{"compound": "Y4CON2", "space_group": "I4/mmm", "method": "r2SCAN", "plasma frequency [eV]": 0.80, "rms Fermi velocity [×10⁵ m/s]": 4.21, "resistivity times mean free path [×10⁻¹⁶ Ω m²]": 334, "lowest plasma frequency [eV]": 0.72, "highest plasma frequency [eV]": 0.83, "resistivity times mean free path along best axis [×10⁻¹⁶ Ω m²]": 319}
{"compound": "K2TlTe2", "space_group": "Ibam", "method": "r2SCAN+rVV10", "plasma frequency [eV]": 1.20, "rms Fermi velocity [×10⁵ m/s]": 2.51, "resistivity times mean free path [×10⁻¹⁶ Ω m²]": 95.1, "lowest plasma frequency [eV]": 0.63, "highest plasma frequency [eV]": 1.87, "resistivity times mean free path along best axis [×10⁻¹⁶ Ω m²]": 42.7}
{"compound": "Mo-Rh-Pd compound MoRh2Pd", "space_group": "Pmmn", "method": "r2SCAN", "plasma frequency [eV]": 3.87, "rms Fermi velocity [×10⁵ m/s]": 3.36, "resistivity times mean free path [×10⁻¹⁶ Ω m²]": 12.3, "lowest plasma frequency [eV]": 2.95, "highest plasma frequency [eV]": 4.66, "resistivity times mean free path along best axis [×10⁻¹⁶ Ω m²]": 8.92}
{"compound": "Ca-La-Sn compound CaLaSn6", "space_group": "P4/mmm", "method": "r2SCAN", "plasma frequency [eV]": 6.18, "rms Fermi velocity [×10⁵ m/s]": 9.21, "resistivity times mean free path [×10⁻¹⁶ Ω m²]": 12.7, "lowest plasma frequency [eV]": 5.99, "highest plasma frequency [eV]": 6.56, "resistivity times mean free path along best axis [×10⁻¹⁶ Ω m²]": 11.4}
{"compound": "Y-Ru-In compound YRuIn2", "space_group": "Cmcm", "method": "r2SCAN", "plasma frequency [eV]": 3.88, "rms Fermi velocity [×10⁵ m/s]": 5.38, "resistivity times mean free path [×10⁻¹⁶ Ω m²]": 18.0, "lowest plasma frequency [eV]": 3.35, "highest plasma frequency [eV]": 4.64, "resistivity times mean free path along best axis [×10⁻¹⁶ Ω m²]": 12.7}
{"compound": "Ba4GaBi8", "space_group": "Pmm2", "method": "r2SCAN+rVV10", "plasma frequency [eV]": 3.41, "rms Fermi velocity [×10⁵ m/s]": 6.34, "resistivity times mean free path [×10⁻¹⁶ Ω m²]": 30.6, "lowest plasma frequency [eV]": 1.42, "highest plasma frequency [eV]": 4.28, "resistivity times mean free path along best axis [×10⁻¹⁶ Ω m²]": 21.8}
{"compound": "Ho-Pt-In compound HoPt2In", "space_group": "P6_3/mmc", "method": "r2SCAN", "plasma frequency [eV]": 4.90, "rms Fermi velocity [×10⁵ m/s]": 5.73, "resistivity times mean free path [×10⁻¹⁶ Ω m²]": 13.4, "lowest plasma frequency [eV]": 4.50, "highest plasma frequency [eV]": 5.08, "resistivity times mean free path along best axis [×10⁻¹⁶ Ω m²]": 12.4}
{"compound": "K3Cd2RhO6", "space_group": "C2/m", "method": "r2SCAN", "plasma frequency [eV]": 0.92, "rms Fermi velocity [×10⁵ m/s]": 1.89, "resistivity times mean free path [×10⁻¹⁶ Ω m²]": 116, "lowest plasma frequency [eV]": 0.02, "highest plasma frequency [eV]": 1.13, "resistivity times mean free path along best axis [×10⁻¹⁶ Ω m²]": 76.7}
{"compound": "FeNiZnLaO6", "space_group": "Cm", "method": "r2SCAN+U", "plasma frequency [eV]": 0.64, "rms Fermi velocity [×10⁵ m/s]": 2.04, "resistivity times mean free path [×10⁻¹⁶ Ω m²]": 265, "lowest plasma frequency [eV]": 0.41, "highest plasma frequency [eV]": 0.73, "resistivity times mean free path along best axis [×10⁻¹⁶ Ω m²]": 208}
{"compound": "YPdAl", "space_group": "P21/m", "method": "r2SCAN", "plasma frequency [eV]": 2.96, "rms Fermi velocity [×10⁵ m/s]": 3.67, "resistivity times mean free path [×10⁻¹⁶ Ω m²]": 22.1, "lowest plasma frequency [eV]": 1.89, "highest plasma frequency [eV]": 4.25, "resistivity times mean free path along best axis [×10⁻¹⁶ Ω m²]": 10.9}
{"compound": "Al2ZnPt2RhZr3", "space_group": "Amm2", "method": "r2SCAN", "plasma frequency [eV]": 3.51, "rms Fermi velocity [×10⁵ m/s]": 3.75, "resistivity times mean free path [×10⁻¹⁶ Ω m²]": 16.5, "lowest plasma frequency [eV]": 2.03, "highest plasma frequency [eV]": 5.19, "resistivity times mean free path along best axis [×10⁻¹⁶ Ω m²]": 8.34}
{"compound": "Sc-Ir-Pt-Sn compound Sc2IrPt3Sn4", "space_group": "P-4m2", "method": "r2SCAN", "plasma frequency [eV]": 3.64, "rms Fermi velocity [×10⁵ m/s]": 4.24, "resistivity times mean free path [×10⁻¹⁶ Ω m²]": 18.0, "lowest plasma frequency [eV]": 3.54, "highest plasma frequency [eV]": 3.84, "resistivity times mean free path along best axis [×10⁻¹⁶ Ω m²]": 15.7}